First-principles data

Crystal; Space group; Functional; Remark; Result
Bi3 Ca2 Sn2; C2/m, no. 12; r2SCAN+rVV10; -; "volume of the unit cell 451.8 Å³; number of formula units Z 2"
As1 Au3 Te4; I4̄2m, no. 121; DFT (PBEsol); -; "cell volume (16 atoms) 480.0 Å³; volume per atom 30.00 Å³"
Ag1 Mg2 Zn3; R3̄m, no. 166; DFT (PBEsol); -; "unit-cell volume (hexagonal axes) 295.9 Å³; number of atoms in the cell 18; volume per atom 16.44 Å³"
Al5 As1 Ga1 P5; Cm, no. 8; r2SCAN+SOC; -; "volume of the conventional unit cell 501.3 Å³; number of formula units Z 2; volume per atom 20.89 Å³"
CuAsSe; Pnma; DFT (r2SCAN); -; "cell volume 257.2 Å³; number of formula units Z 4"
Hf2 N4 Th1; Cmcm, no. 63; hybrid DFT (HSE06); -; "unit cell volume 370.4 Å³; number of atoms in the cell 28; volume per atom 13.23 Å³"
C3 V2 Zn3 Zr4; C2/c, no. 15; DFT (r2SCAN); -; cell volume V (Z = 4) 712.8 Å³
Ag1 Bi1 Sr2; Fm3̄m, no. 225; N12; -; "unit cell volume (16 atoms) 509.8 Å³; volume per atom 31.86 Å³"
As1 Ca4 I2 P1; C2/m, no. 12; PBE+D3(BJ); -; "cell volume 469.8 Å³; number of formula units Z 2"
In1 Li1 Sb1; F4̄3m, no. 216; DFT (r2SCAN); -; volume of the unit cell (12 atoms) 344.6 Å³
I2 Se1 Sr2; P3̄m1, no. 164; optB88-vdW; -; volume of the unit cell (5 atoms) 196.2 Å³
murashkoite (FeP); -; SevenNet-0 (machine-learned potential); doubtful: it relaxed to a cell whose proportions differ from the given one's by over 8%; unit cell volume (8 atoms) 91.00 Å³
Ag1 Au2 Ni2 Sn1; Imm2, no. 44; hybrid DFT (HSE06); -; cell volume (Z = 2) 199.3 Å³
SiC; P63/mmc; DFT (PBE); -; "unit-cell volume 33.94 Å³; number of formula units Z 2"
Cu1 P1 Pt1 Se2; Cmc2₁, no. 36; r2SCAN+rVV10; -; conventional cell volume (20 atoms) 366.4 Å³
O4 Sb2 Zn1; P4₂/mbc, no. 135; r2SCAN+rVV10; -; "unit-cell volume 425.6 Å³; number of atoms in the cell 28"
VF5; P4/n; optB88-vdW; -; "conventional cell volume 158.1 Å³; number of formula units Z 2"
Au6 Li1 Mg8; R3̄, no. 148; DFT (r2SCAN); -; "unit cell volume (hexagonal axes) 884.7 Å³; number of formula units Z 3"
cubic Laves phase UAl₂; -; DFT (r2SCAN); -; "unit cell volume 472.8 Å³; number of atoms in the cell 24; volume per atom 19.70 Å³"
Ge1 Si1 Sn1; Imm2, no. 44; CHGNet 0.3.0 (machine-learned potential); doubtful: it relaxed to a cell whose proportions differ from the given one's by over 8%; "conventional cell volume 316.3 Å³; number of formula units Z 4"
Mn1 Mo1 Nb6; Pmmm, no. 47; DFT (r2SCAN); -; unit-cell volume (8 atoms) 133.7 Å³
Fe10 Si7 Ti3; I4/mmm, no. 139; DFT (r2SCAN); -; volume of the conventional unit cell (40 atoms) 431.6 Å³
Br1 I1 Te2; C2/m, no. 12; HSE06+D3; -; "unit cell volume 527.5 Å³; number of atoms in the cell 16; volume per atom 32.97 Å³"
Mn1 Rb1 Te3 U1; P2₁/m, no. 11; r2SCAN+rVV10; -; "unit-cell volume 440.9 Å³; number of formula units Z 2; volume per atom 36.74 Å³"